Computed values

At the r2SCAN+D3(BJ)-ATM level, BaAgCu in P-6m2 shows a unit-cell volume (Z = 1) of 80.16 Å³.

According to r2SCAN meta-GGA, CoZn in P4/mmm has a unit-cell volume (Z = 1) of 24.14 Å³ and a volume per atom of 12.07 Å³.